Calculated properties

According to r2SCAN with HSE06 band edges, the Vac_Mg defect in Mg2TaN3 (C2/m, monoclinic) (2d position, fractional coordinates 0, 0.5, 0.5) has a ZPL energy for electron capture by the +4 charge state of 1.21 eV, a relaxation energy for electron capture in charge state +4 of 0.85 eV, an average phonon energy for electron capture in charge state +4 of 90 meV, a lower-bound estimate of the Huang–Rhys parameter S for electron trapping in charge state +4 of 9.4 and a classical energy barrier to non-radiative electron capture by the defect in charge state +4 of 0.04 eV.

At the r2SCAN with HSE06 band edges level, the K_Ba defect in BaCa2MgSi2O8 (P-3, trigonal) (remark: further charges may be stable) shows a ZPL energy for electron capture by the 0 charge state of 5.51 eV, a relaxation energy for electron capture in charge state 0 of 1.60 eV, an average phonon energy for electron capture in charge state 0 of 65 meV, a lower-bound estimate of the Huang–Rhys parameter S for electron trapping in charge state 0 of 24.6, a classical energy barrier to non-radiative electron capture by the defect in charge state 0 of 2.40 eV and a peak emission energy E_em for electron capture at charge 0 (if radiative) of 3.91 eV.

At the r2SCAN with HSE06 band edges level, Zr on La's site in La4SiO8 (Pnma) (site 4c at 0.01 0.25 0.01) shows a zero-phonon transition energy for hole capture by the q = 0 defect of 4.68 eV, a reorganisation energy λ for hole capture by a centre of charge 0 of 0.95 eV, an average phonon energy for hole capture in charge state 0 of 53 meV, a lower bound on the Huang–Rhys factor S for hole capture in charge state 0 of 17.9, a classical activation energy for non-radiative capture of a hole by the defect with charge 0 of 3.64 eV and an emission peak energy for radiative hole capture in charge state 0 of 3.72 eV.

At the r2SCAN with HSE06 band edges level, Ba vacancy in Ba5Ta4O15 (P-3m1) (site 1a at 0 0 0) shows a ZPL energy for electron capture by the -1 charge state of 3.54 eV, a relaxation energy for electron capture in charge state -1 of 1.31 eV, an average phonon energy for electron capture in charge state -1 of 47 meV, a lower-bound estimate of the Huang–Rhys parameter S for electron trapping in charge state -1 of 27.7, a classical energy barrier to non-radiative electron capture by the defect in charge state -1 of 0.95 eV and a peak emission energy E_em for electron capture at charge -1 (if radiative) of 2.23 eV.

According to r2SCAN with HSE06 band edges, the Bi_Y defect in Y3BiO7 (P-1, triclinic) (Wyckoff 2i, at 0.46 0.99 0.25 in direct coordinates) (remark: further charges may be stable) has a zero-phonon transition energy for hole capture by the q = +1 defect of 1.66 eV, a reorganisation energy λ for hole capture by a centre of charge +1 of 0.90 eV, an average phonon energy for hole capture in charge state +1 of 54 meV, a lower bound on the Huang–Rhys factor S for hole capture in charge state +1 of 16.7, a classical activation energy for non-radiative capture of a hole by the defect with charge +1 of 0.16 eV and an emission peak energy for radiative hole capture in charge state +1 of 0.76 eV.

At the r2SCAN with HSE06 band edges level, the C_O defect in zinc oxysulfate (P21/m, monoclinic) (Wyckoff 2e, x = 0.63, y = 0.25, z = 0.26) shows a ZPL energy for electron capture by the +1 charge state of 3.23 eV, a relaxation energy for electron capture in charge state +1 of 1.53 eV, an average phonon energy for electron capture in charge state +1 of 92 meV, a classical energy barrier to non-radiative electron capture by the defect in charge state +1 of 0.47 eV, a peak emission energy E_em for electron capture at charge +1 (if radiative) of 1.69 eV and a PL FWHM (300 K, electron capture, initial charge +1) of 0.91 eV.

At the r2SCAN with HSE06 band edges level, the Cu_In defect in CuInW2O8 (C2/c, monoclinic) (remark: further charges may be stable) shows a ZPL energy for electron capture by the -1 charge state of 1.17 eV, a relaxation energy for electron capture in charge state -1 of 0.23 eV, an average phonon energy for electron capture in charge state -1 of 62 meV, a lower-bound estimate of the Huang–Rhys parameter S for electron trapping in charge state -1 of 3.7, a classical energy barrier to non-radiative electron capture by the defect in charge state -1 of 0.98 eV and a peak emission energy E_em for electron capture at charge -1 (if radiative) of 0.94 eV.

According to r2SCAN with HSE06 band edges, the Eu_Sr defect in SrBe2N2 (I4/mcm, tetragonal) has a ZPL energy for electron capture by the +1 charge state of 1.62 eV, a relaxation energy for electron capture in charge state +1 of 0.47 eV, an average phonon energy for electron capture in charge state +1 of 66 meV, a lower-bound estimate of the Huang–Rhys parameter S for electron trapping in charge state +1 of 7.1, a classical energy barrier to non-radiative electron capture by the defect in charge state +1 of 0.71 eV and a peak emission energy E_em for electron capture at charge +1 (if radiative) of 1.15 eV.

At the r2SCAN+rVV10 with HSE06 band edges level, the F_Te defect in Mg3CdTe4 (P-43m, cubic) shows a zero-phonon transition energy for hole capture by the q = -1 defect of 1.55 eV, a reorganisation energy λ for hole capture by a centre of charge -1 of 0.65 eV, an average phonon energy for hole capture in charge state -1 of 19 meV, a lower bound on the Huang–Rhys factor S for hole capture in charge state -1 of 33.7, a classical activation energy for non-radiative capture of a hole by the defect with charge -1 of 0.31 eV and an emission peak energy for radiative hole capture in charge state -1 of 0.89 eV.

According to DD-RSH-CAM, the Pd_i defect in t-zirconium oxide (remark: further charges may be stable) has a zero-phonon transition energy for hole capture by the q = +1 defect of 3.42 eV, an average phonon energy for hole capture in charge state +1 of 55 meV and a FWHM at 300 K of the luminescence from hole capture by a centre of charge +1 of 0.79 eV.

At the r2SCAN with HSE06 band edges level, Al on Mg's site in CaMgSe2 (R-3m) shows a zero-phonon transition energy for hole capture by the q = 0 defect of 2.53 eV, a reorganisation energy λ for hole capture by a centre of charge 0 of 0.48 eV, an average phonon energy for hole capture in charge state 0 of 22 meV, a lower bound on the Huang–Rhys factor S for hole capture in charge state 0 of 21.7, a classical activation energy for non-radiative capture of a hole by the defect with charge 0 of 2.17 eV and an emission peak energy for radiative hole capture in charge state 0 of 2.05 eV.

At the r2SCAN with HSE06 band edges level, the Bi_In defect in indium gallium zinc oxide (R3m, rhombohedral) (remark: further charges may be stable) shows a ZPL energy for electron capture by the +2 charge state of 1.59 eV, a relaxation energy for electron capture in charge state +2 of 0.90 eV, an average phonon energy for electron capture in charge state +2 of 61 meV, a lower-bound estimate of the Huang–Rhys parameter S for electron trapping in charge state +2 of 14.6, a classical energy barrier to non-radiative electron capture by the defect in charge state +2 of 0.13 eV and a peak emission energy E_em for electron capture at charge +2 (if radiative) of 0.69 eV.